Computed values

We ran r²SCAN on Na3MnNp2N6 (C2/m) and found that its distance to the next valence band of its spin is 0.16 eV.

When RbCaZnBr5 (C2/c) is calculated with r2SCAN+rVV10, the nearest neighbours (Zn–Br) is 2.41 Å, the nearest neighbours (Ca–Br) is 2.75 Å and the nearest neighbours (Rb–Br) is 3.30 Å.

When CdS (R3m) is calculated with r²SCAN, the powder d is 9.30 pm/V, the largest d with pump and harmonic polarised alike is 14.8 pm/V and the Miller ratio is 0.106 pm/V.

We ran r2SCAN+rVV10 on BaCu2GeSe4 (I222) and found that its nearest neighbours (Cu–Se) is 2.30 Å, its nearest neighbours (Ge–Se) is 2.37 Å and its nearest neighbours (Ba–Se) is 3.35 Å.